Task: estimate the DFT-r2SCAN result for Ca2AlRhO6 (C2/m).
Answer: electron occupation of the 3p subshell per aluminum atom 0.6, Al 3p-band center vs. E<sub>F</sub> (occupied states) -4.95 eV, electron occupation of the 4d subshell per rhodium atom 6.7, Rh 4d-band center vs. E<sub>F</sub> (occupied states) -4.37 eV, electron occupation of the 2p subshell per oxygen atom 5.1 and O 2p-band center vs. E<sub>F</sub> (occupied states) -3.13 eV

Q: What does DFT-r2SCAN give for Ba<sub>2</sub>Ta<sub>2</sub>O<sub>7</sub> (C2/m)?
A: The electron occupation of the 5p subshell per barium atom is 6.0, the normalized first moment of the occupied Ba 5p projected density of states about the VBM is -9.66 eV, the electron occupation of the 5d subshell per tantalum atom is 2.5, the normalized first moment of the occupied Ta 5d projected density of states about the VBM is -2.46 eV, the electron occupation of the 2p subshell per oxygen atom is 5.0 and the normalized first moment of the occupied O 2p projected density of states about the VBM is -1.44 eV.

Q: What does r2SCAN+rVV10 give for NH<sub>4</sub>InCl<sub>4</sub> (I4<sub>1</sub>/a)?
A: The electron occupation of the 2p subshell per nitrogen atom is 4.2, the normalized first moment of the occupied N 2p projected density of states about the VBM is -6.90 eV, the electron occupation of the 1s subshell per hydrogen atom is 0.4, the normalized first moment of the occupied H 1s projected density of states about the VBM is -6.90 eV, the electron occupation of the 5s subshell per indium atom is 0.8 and the normalized first moment of the occupied In 5s projected density of states about the VBM is -5.87 eV.

Task: estimate the r2SCAN+U result for SrCa2CrF8 (Pmmm).
Answer: electron occupation of the 3d subshell per chromium atom 4.2, normalized first moment of the occupied Cr 3d projected density of states about the VBM -1.37 eV, electron occupation of the 2p subshell per fluorine atom 5.8 and normalized first moment of the occupied F 2p projected density of states about the VBM -5.49 eV

Task: estimate the r2SCAN+rVV10 result for ordered Ba<sub>0.5</sub>Sr<sub>1.5</sub>Pt (C2/m).
Answer: electron occupation of the 5p subshell per barium atom 6.0, Ba 5p-band center vs. E<sub>F</sub> (occupied states) -13.96 eV, electron occupation of the 5d subshell per platinum atom 9.6 and Pt 5d-band center vs. E<sub>F</sub> (occupied states) -2.86 eV

Task: estimate the r2SCAN+rVV10 result for Tl<sub>2</sub>InSbBr<sub>6</sub> (R3).
Answer: electron occupation of the 6s subshell per thallium atom 2.0, normalized first moment of the occupied Tl 6s projected density of states about the VBM -4.58 eV, electron occupation of the 6p subshell per thallium atom 0.8, electron occupation of the 5s subshell per indium atom 1.8, normalized first moment of the occupied In 5s projected density of states about the VBM -2.70 eV and electron occupation of the 5p subshell per indium atom 1.0

Q: What does DFT-r2SCAN give for ordered Ta<sub>0.5</sub>Nb<sub>0.5</sub>WB<sub>2</sub> (Pmm2)?
A: The electron occupation of the 5d subshell per tantalum atom is 4.0, the Ta 5d-band center vs. E<sub>F</sub> (occupied states) is -4.09 eV, the electron occupation of the 4d subshell per niobium atom is 4.2, the Nb 4d-band center vs. E<sub>F</sub> (occupied states) is -3.84 eV, the electron occupation of the 5d subshell per tungsten atom is 4.9 and the W 5d-band center vs. E<sub>F</sub> (occupied states) is -3.93 eV.

Task: estimate the DFT-r2SCAN result for YTh<sub>3</sub>P<sub>4</sub> (Pm-3m).
Answer: electron occupation of the 4d subshell per yttrium atom 1.9, electron occupation of the 6d subshell per thorium atom 2.7, electron occupation of the 5f subshell per thorium atom 0.5, Th 5f-band center vs. E<sub>F</sub> (occupied states) -2.17 eV, electron occupation of the 3p subshell per phosphorus atom 3.7 and P 3p-band center vs. E<sub>F</sub> (occupied states) -3.19 eV

Q: What does r2SCAN+U give for Ag<sub>3</sub>FeCl<sub>2</sub>F<sub>6</sub> (C2/m)?
A: The electron occupation of the 4d subshell per silver atom is 9.6, the Ag 4d-band center vs. E<sub>F</sub> (occupied states) is -2.61 eV, the electron occupation of the 3d subshell per iron atom is 5.5, the Fe 3d-band center vs. E<sub>F</sub> (occupied states) is -6.29 eV, the electron occupation of the 3p subshell per chlorine atom is 5.4 and the Cl 3p-band center vs. E<sub>F</sub> (occupied states) is -3.10 eV.

Q: What does r2SCAN+rVV10 give for C<sub>7</sub>H<sub>7</sub>N<sub>5</sub>O<sub>3</sub> (P-1)?
A: The electron occupation of the 2p subshell per carbon atom is 2.2, the normalized first moment of the occupied C 2p projected density of states about the VBM is -6.49 eV, the electron occupation of the 1s subshell per hydrogen atom is 0.5, the normalized first moment of the occupied H 1s projected density of states about the VBM is -7.41 eV, the electron occupation of the 2p subshell per oxygen atom is 4.7 and the normalized first moment of the occupied O 2p projected density of states about the VBM is -4.21 eV.

Task: estimate the DFT-r2SCAN result for Ni2H (P-3m1).
Answer: electron occupation of the 3d subshell per nickel atom 8.9, Ni 3d-band center vs. E<sub>F</sub> (occupied states) -2.00 eV, electron occupation of the 1s subshell per hydrogen atom 1.2 and H 1s-band center vs. E<sub>F</sub> (occupied states) -8.20 eV

Task: estimate the r2SCAN+rVV10 result for CsNaTiBr6 (P312).
Answer: electron occupation of the 5p subshell per cesium atom 6.0, normalized first moment of the occupied Cs 5p projected density of states about the VBM -6.61 eV, electron occupation of the 3d subshell per titanium atom 2.5, electron occupation of the 4p subshell per bromine atom 5.5 and normalized first moment of the occupied Br 4p projected density of states about the VBM -1.25 eV

Task: estimate the r2SCAN+U result for YBi<sub>2</sub>MnO<sub>6</sub> (P1).
Answer: electron occupation of the 3d subshell per manganese atom 4.9, normalized first moment of the occupied Mn 3d projected density of states about the VBM -3.40 eV, electron occupation of the 2p subshell per oxygen atom 5.0 and normalized first moment of the occupied O 2p projected density of states about the VBM -2.70 eV

Q: What does r2SCAN+U give for Pb2NiWO6 (Fm-3m)?
A: The electron occupation of the 5d subshell per tungsten atom is 3.0, the normalized first moment of the occupied W 5d projected density of states about the VBM is -4.43 eV, the electron occupation of the 2p subshell per oxygen atom is 5.0 and the normalized first moment of the occupied O 2p projected density of states about the VBM is -2.43 eV.

Q: What does r2SCAN+U give for CaCuO<sub>2</sub> (Pnma)?
A: The electron occupation of the 3d subshell per copper atom is 9.3, the normalized first moment of the occupied Cu 3d projected density of states about the VBM is -3.50 eV, the electron occupation of the 2p subshell per oxygen atom is 5.3 and the normalized first moment of the occupied O 2p projected density of states about the VBM is -2.37 eV.

Task: estimate the r2SCAN+U+rVV10 result for Rb<sub>2</sub>LiCrCl<sub>6</sub> (P-3m1).
Answer: electron occupation of the 4p subshell per rubidium atom 6.0, normalized first moment of the occupied Rb 4p projected density of states about the VBM -8.63 eV, electron occupation of the 3d subshell per chromium atom 4.5, normalized first moment of the occupied Cr 3d projected density of states about the VBM -1.82 eV, electron occupation of the 3p subshell per chlorine atom 5.6 and normalized first moment of the occupied Cl 3p projected density of states about the VBM -1.51 eV

Task: estimate the DFT-r2SCAN result for Zr<sub>4</sub>ZnAlN<sub>2</sub> (P-6m2).
Answer: electron occupation of the 4d subshell per zirconium atom 2.8, Zr 4d-band center vs. E<sub>F</sub> (occupied states) -2.55 eV, electron occupation of the 3d subshell per zinc atom 9.9, Zn 3d-band center vs. E<sub>F</sub> (occupied states) -6.93 eV, electron occupation of the 3p subshell per aluminum atom 2.2 and Al 3p-band center vs. E<sub>F</sub> (occupied states) -2.32 eV

Task: estimate the DFT-r2SCAN result for La<sub>7</sub>Ru<sub>2</sub>Ag<sub>2</sub> (Imm2).
Answer: electron occupation of the 5d subshell per lanthanum atom 2.2, La 5d-band center vs. E<sub>F</sub> (occupied states) -1.54 eV, electron occupation of the 4f subshell per lanthanum atom 0.2, La 4f-band center vs. E<sub>F</sub> (occupied states) -1.46 eV, electron occupation of the 4d subshell per ruthenium atom 7.4 and Ru 4d-band center vs. E<sub>F</sub> (occupied states) -1.99 eV

Q: What does r2SCAN+rVV10 give for La4Ag3Sb8 (I-42m)?
A: The electron occupation of the 5d subshell per lanthanum atom is 2.2, the La 5d-band center vs. E<sub>F</sub> (occupied states) is -2.37 eV, the electron occupation of the 4f subshell per lanthanum atom is 0.2, the La 4f-band center vs. E<sub>F</sub> (occupied states) is -1.29 eV, the electron occupation of the 4d subshell per silver atom is 9.8 and the Ag 4d-band center vs. E<sub>F</sub> (occupied states) is -4.86 eV.

Q: What does DFT-r2SCAN give for TaNb<sub>2</sub>Pd<sub>8</sub> (C2/m)?
A: The electron occupation of the 5d subshell per tantalum atom is 3.7, the Ta 5d-band center vs. E<sub>F</sub> (occupied states) is -3.15 eV, the electron occupation of the 4d subshell per niobium atom is 4.1, the Nb 4d-band center vs. E<sub>F</sub> (occupied states) is -2.91 eV, the electron occupation of the 4d subshell per palladium atom is 9.2 and the Pd 4d-band center vs. E<sub>F</sub> (occupied states) is -3.58 eV.

Task: estimate the r2SCAN+rVV10 result for TlFeUSe<sub>3</sub> (Cmcm).
Answer: electron occupation of the 5f subshell per uranium atom 3.0, U 5f-band center vs. E<sub>F</sub> (occupied states) -0.95 eV, electron occupation of the 4p subshell per selenium atom 4.5 and Se 4p-band center vs. E<sub>F</sub> (occupied states) -3.52 eV

Q: What does r2SCAN+U give for Sr<sub>2</sub>Ni(SeO<sub>3</sub>)<sub>2</sub>Cl<sub>2</sub> (P2<sub>1</sub>/c)?
A: The electron occupation of the 3d subshell per nickel atom is 8.2, the normalized first moment of the occupied Ni 3d projected density of states about the VBM is -2.49 eV, the electron occupation of the 4p subshell per selenium atom is 2.1, the normalized first moment of the occupied Se 4p projected density of states about the VBM is -4.80 eV, the electron occupation of the 3p subshell per chlorine atom is 5.7 and the normalized first moment of the occupied Cl 3p projected density of states about the VBM is -1.42 eV.

Task: estimate the DFT-r2SCAN result for Pd<sub>2</sub>Pt<sub>4</sub>Sn (P1).
Answer: electron occupation of the 4d subshell per palladium atom 9.3, Pd 4d-band center vs. E<sub>F</sub> (occupied states) -2.68 eV, electron occupation of the 5d subshell per platinum atom 9.0, Pt 5d-band center vs. E<sub>F</sub> (occupied states) -3.09 eV, electron occupation of the 5s subshell per tin atom 1.3 and Sn 5s-band center vs. E<sub>F</sub> (occupied states) -8.63 eV

Q: What does DFT-r2SCAN give for La3Cu4Ga2 (C2/m)?
A: The electron occupation of the 5d subshell per lanthanum atom is 2.3, the La 5d-band center vs. E<sub>F</sub> (occupied states) is -2.15 eV, the electron occupation of the 4f subshell per lanthanum atom is 0.2, the La 4f-band center vs. E<sub>F</sub> (occupied states) is -1.53 eV, the electron occupation of the 3d subshell per copper atom is 9.7 and the Cu 3d-band center vs. E<sub>F</sub> (occupied states) is -3.14 eV.

Task: estimate the r2SCAN+rVV10 result for Mg<sub>3</sub>In<sub>2</sub>S<sub>6</sub> (P3m1).
Answer: electron occupation of the 5s subshell per indium atom 0.9, normalized first moment of the occupied In 5s projected density of states about the VBM -6.21 eV, electron occupation of the 5p subshell per indium atom 1.5, electron occupation of the 3p subshell per sulfur atom 5.1 and normalized first moment of the occupied S 3p projected density of states about the VBM -1.95 eV

Q: What does DFT-r2SCAN give for Bi<sub>3</sub>AlSb<sub>2</sub>O<sub>11</sub> (Pc)?
A: The electron occupation of the 6s subshell per bismuth atom is 1.8, the normalized first moment of the occupied Bi 6s projected density of states about the VBM is -8.11 eV, the electron occupation of the 6p subshell per bismuth atom is 1.3, the normalized first moment of the occupied Bi 6p projected density of states about the VBM is -3.57 eV, the electron occupation of the 3p subshell per aluminum atom is 0.7 and the normalized first moment of the occupied Al 3p projected density of states about the VBM is -3.92 eV.

Q: What does DFT-r2SCAN give for Mn<sub>5</sub>Pd<sub>4</sub>Pt (Pmmm)?
A: The electron occupation of the 3d subshell per manganese atom is 5.4, the Mn 3d-band center vs. E<sub>F</sub> (occupied states) is -3.91 eV, the electron occupation of the 4d subshell per palladium atom is 9.4, the Pd 4d-band center vs. E<sub>F</sub> (occupied states) is -3.84 eV, the electron occupation of the 5d subshell per platinum atom is 9.1 and the Pt 5d-band center vs. E<sub>F</sub> (occupied states) is -4.09 eV.

Task: estimate the DFT-r2SCAN result for Hf<sub>2</sub>TiNi<sub>3</sub>PdAs<sub>4</sub> (Pm).
Answer: electron occupation of the 4d subshell per palladium atom 9.2, Pd 4d-band center vs. E<sub>F</sub> (occupied states) -3.91 eV, electron occupation of the 4s subshell per arsenic atom 1.5, As 4s-band center vs. E<sub>F</sub> (occupied states) -12.34 eV, electron occupation of the 4p subshell per arsenic atom 3.8 and As 4p-band center vs. E<sub>F</sub> (occupied states) -4.50 eV

Q: What does DFT-r2SCAN give for Sc<sub>6</sub>Pt<sub>2</sub>C (P2<sub>1</sub>/c)?
A: The electron occupation of the 3d subshell per scandium atom is 1.8, the Sc 3d-band center vs. E<sub>F</sub> (occupied states) is -1.94 eV, the electron occupation of the 5d subshell per platinum atom is 9.0, the Pt 5d-band center vs. E<sub>F</sub> (occupied states) is -3.73 eV, the electron occupation of the 2p subshell per carbon atom is 3.5 and the C 2p-band center vs. E<sub>F</sub> (occupied states) is -2.67 eV.

Q: What does DFT-r2SCAN give for moganite (SiO<sub>2</sub>) (C2/c)?
A: The electron occupation of the 3p subshell per silicon atom is 0.9, the normalized first moment of the occupied Si 3p projected density of states about the VBM is -4.51 eV, the electron occupation of the 2p subshell per oxygen atom is 5.2 and the normalized first moment of the occupied O 2p projected density of states about the VBM is -2.64 eV.

Task: estimate the DFT-r2SCAN result for Y<sub>2</sub>Pt<sub>3</sub>Al<sub>5</sub> (Cmc2<sub>1</sub>).
Answer: electron occupation of the 4d subshell per yttrium atom 2.2, Y 4d-band center vs. E<sub>F</sub> (occupied states) -2.70 eV, electron occupation of the 5d subshell per platinum atom 9.0, Pt 5d-band center vs. E<sub>F</sub> (occupied states) -4.04 eV, electron occupation of the 3p subshell per aluminum atom 2.2 and Al 3p-band center vs. E<sub>F</sub> (occupied states) -3.34 eV

Task: estimate the DFT-r2SCAN result for K<sub>2</sub>Be<sub>2</sub>Si<sub>6</sub>O<sub>15</sub> (Cmc2<sub>1</sub>).
Answer: electron occupation of the 3p subshell per potassium atom 6.0, normalized first moment of the occupied K 3p projected density of states about the VBM -11.05 eV, electron occupation of the 3p subshell per silicon atom 0.9, normalized first moment of the occupied Si 3p projected density of states about the VBM -4.78 eV, electron occupation of the 2p subshell per oxygen atom 5.2 and normalized first moment of the occupied O 2p projected density of states about the VBM -2.89 eV